| crystal | space group | case | functional | remark | result |
|---|---|---|---|---|---|
| TiRhSi2 | Pnma, orthorhombic | - | r2SCAN | - | formation energy relative to the convex hull 62 meV atom⁻¹; atomisation energy per atom 5.62 eV per atom; Fermi-level density of states 0.46 per eV per atom; band value of the electronic specific heat coefficient 4.36 mJ/(mol K²); crystal density 6.12 g cm⁻³ |
| Zn18Al11 | Cm, monoclinic | - | r2SCAN | - | formation energy relative to the convex hull 103 meV atom⁻¹; atomisation energy per atom 2.17 eV per atom; Fermi-level density of states 0.29 per eV per atom; band value of the electronic specific heat coefficient 19.7 mJ/(mol K²); crystal density 5.34 g cm⁻³ |
| MnCo5As | P4/mmm, tetragonal | - | PBEsol+DMFT | - | electronic specific-heat coefficient γ 50.015 mJ/(mol K²) |
| NbRuPtGa | I-4m2, tetragonal | - | r2SCAN | - | formation energy relative to the convex hull 89 meV atom⁻¹; atomisation energy per atom 5.89 eV per atom; Fermi-level density of states 0.17 per eV per atom; band value of the electronic specific heat coefficient 1.64 mJ/(mol K²); crystal density 12.62 g cm⁻³; formation energy with SOC -0.569 eV per atom |
| MgVFe4 | F-43m | - | r2SCAN | - | formation energy relative to the convex hull 116 meV atom⁻¹; atomisation energy per atom 4.14 eV per atom; Fermi-level density of states 0.32 per eV per atom; band value of the electronic specific heat coefficient 4.50 mJ/(mol K²); crystal density 6.17 g cm⁻³ |
| HfIrSn | - | (110)-cut slab, about 9 Å thick, with Co for the outermost Ir | PBEsol+DMFT | - | electronic specific-heat coefficient γ 4.077 mJ/(mol K²) |
| SrIrZnSn | R3m | - | r2SCAN | - | formation energy relative to the convex hull 78 meV atom⁻¹; atomisation energy per atom 3.87 eV per atom; Fermi-level density of states 0.25 per eV per atom; band value of the electronic specific heat coefficient 2.36 mJ/(mol K²); crystal density 7.98 g cm⁻³; formation energy with SOC -0.449 eV per atom |
| Y5Sb4Se | Immm, orthorhombic | - | r²SCAN+rVV10 | - | formation energy relative to the convex hull 4 meV atom⁻¹; atomisation energy per atom 5.11 eV per atom; Fermi-level density of states 0.22 per eV per atom; band value of the electronic specific heat coefficient 5.2 mJ/(mol K²); crystal density 5.91 g cm⁻³; formation energy with SOC -1.547 eV per atom |
| PtPdSi2 | P4/mmm, tetragonal | - | PBEsol+DMFT | - | electronic specific-heat coefficient γ 3.332 mJ/(mol K²) |
| YbHfIr2 | P4/mmm, tetragonal | - | r2SCAN | - | formation energy relative to the convex hull 0.0 meV atom⁻¹; atomisation energy per atom 6.57 eV per atom; Fermi-level density of states 1.09 per eV per atom; band value of the electronic specific heat coefficient 10.24 mJ/(mol K²); crystal density 16.68 g cm⁻³; formation energy with SOC -0.929 eV per atom |
| Hf2MoPd | Fm-3m, cubic | (110) surface, 6.9 Å film | PBEsol+DMFT | - | electronic specific-heat coefficient γ 9.844 mJ/(mol K²) |
| YAu4Al3 | P4/mmm | - | r2SCAN | - | formation energy relative to the convex hull 105 meV atom⁻¹; atomisation energy per atom 4.12 eV per atom; Fermi-level density of states 0.45 per eV per atom; band value of the electronic specific heat coefficient 8.56 mJ/(mol K²); crystal density 10.34 g cm⁻³; formation energy with SOC -0.565 eV per atom |
| MoSbO5 | Pc, monoclinic | - | PET-MAD, harmonic, at constant volume, on a structure that the potential relaxed and DFT didn't | - | harmonic vibrational heat capacity at T = 298 K using a machine-learning force field (MLFF) 130.9 J/(mol K) |
| W3VS8 | P-6m2, hexagonal | on the lattice of W3VSe8 | PBEsol+DMFT | - | electronic specific-heat coefficient γ 15.71 mJ/(mol K²) |
| HfTi3Ga4 | Pmma | - | r2SCAN | - | formation energy relative to the convex hull 88 meV atom⁻¹; atomisation energy per atom 4.43 eV per atom; Fermi-level density of states 0.57 per eV per atom; band value of the electronic specific heat coefficient 10.80 mJ/(mol K²); crystal density 7.68 g cm⁻³; formation energy with SOC -0.458 eV per atom |
| RhPt3 | Pm-3m, cubic | - | PBEsol+DMFT | - | electronic specific-heat coefficient γ 20.652 mJ/(mol K²) |
| SrCaYRuO6 | Pc, monoclinic | - | r2SCAN | - | constant-volume heat capacity at 50 K 31 J/(mol K); constant-volume heat capacity at 100 K 89 J/(mol K); constant-volume heat capacity at 200 K 165 J/(mol K); constant-volume heat capacity at 298 K 201 J/(mol K); constant-volume heat capacity at 600 K 235 J/(mol K); constant-volume heat capacity at 1000 K 244 J/(mol K) |
| BaPd2Si2 | C2/m | - | r2SCAN | - | formation energy relative to the convex hull 25 meV atom⁻¹; atomisation energy per atom 4.66 eV per atom; Fermi-level density of states 0.31 per eV per atom; band value of the electronic specific heat coefficient 3.70 mJ/(mol K²); crystal density 5.97 g cm⁻³ |
| Hf2MoCo6Al3 | P4/mmm, tetragonal | +1.2% biaxial strain in the (001) plane | PBEsol+DMFT | - | electronic specific-heat coefficient γ 55.02 mJ/(mol K²) |
| Y5AlSi6O21 | C2 | - | r²SCAN, harmonic | - | r2SCAN ratio of the top to the bottom of the first phonon gap (1 if gapless) 1.21; vibrational zero-point energy at the r²SCAN level 86.1 meV atom⁻¹; phonon entropy at 298 K calculated with r2SCAN 525 J/(mol K) |
| Sr2Pd6PTe | Pmmn, orthorhombic | - | r2SCAN | - | formation energy relative to the convex hull 96 meV atom⁻¹; atomisation energy per atom 4.15 eV per atom; Fermi-level density of states 0.32 per eV per atom; band value of the electronic specific heat coefficient 7.6 mJ/(mol K²); crystal density 7.69 g cm⁻³; formation energy with SOC -0.756 eV per atom |
| Sr(OH)Cl | P63mc | - | r²SCAN+rVV10, harmonic | - | r2SCAN ratio of the top to the bottom of the first phonon gap (1 if gapless) 1.12; vibrational zero-point energy at the r²SCAN level 103.5 meV atom⁻¹; phonon entropy at 298 K calculated with r2SCAN 101.2 J/(mol K) |
| non-crystalline Ta2O5-Al2O3-Nb2O5-SiO2 (molar ratio 56.5:17.6:11.1:14.8) | - | - | r²SCAN+rVV10 | a learned potential made the glass | vibrational entropy at 300 K 2.27 k_B per atom; ZPVE 77.2 meV atom⁻¹ |
| YCuAlP | P-4m2, tetragonal | - | PET-MAD, harmonic, on a structure that the potential relaxed and DFT didn't | - | upper-to-lower edge frequency ratio of the lowest phonon band gap (machine-learning potential, 1 if no gap) 1; zero-point vibrational energy (ZPVE) from a machine-learning interatomic potential 37.6 meV atom⁻¹; MLIP vibrational entropy S_vib at 298 K 116.8 J/(mol K) |